Computed values

MACE-MPA-0 (machine-learned potential) gives V3FeN (space group Cmcm) a unit cell volume of 218.5 Å³ and a number of formula units Z of 4.

vdW-DF3-opt2 predicts that B2 TiCo (space group No. 221) has a unit cell volume (2 atoms) of 25.80 Å³.

SevenNet-l3i5 (machine-learned potential) gives MgZn2Te3 (space group No. 119) a unit cell volume (12 atoms) of 374.7 Å³.

SevenNet-l3i5 (machine-learned potential) predicts that LaAuZn2In (space group No. 119) has a unit cell volume (10 atoms) of 217.6 Å³ and a volume per atom of 21.76 Å³.

r2SCAN+rVV10 predicts that Tb(OH)2Cl (space group No. 11) has a unit cell volume of 138.5 Å³ and a number of formula units Z of 2.

DFT-r2SCAN gives NaAl2Ge (space group No. 139) a unit cell volume of 631.0 Å³ and a number of formula units Z of 8.

DFT-PBEsol gives Ir5Ge2Si3 (space group No. 123) a unit cell volume (10 atoms) of 136.7 Å³.

DFT-r2SCAN gives Ni2CuIn (space group No. 123) a unit cell volume (Z = 1) of 51.62 Å³.

DFT-r2SCAN gives Sc2PdAu (space group No. 225) a unit cell volume of 298.1 Å³ and a number of formula units Z of 4.

r2SCAN+rVV10 predicts that Fr4NaCl5 (space group No. 166) has a unit cell volume (hexagonal axes, Z = 3) of 1160 Å³.

DFT-PBE predicts that HfWSi4 (space group F222) has a unit cell volume (24 atoms) of 358.5 Å³.

DFT-r2SCAN gives W5AuBi (space group P-4m2) a unit cell volume of 783.3 Å³ and a number of atoms in the cell of 42.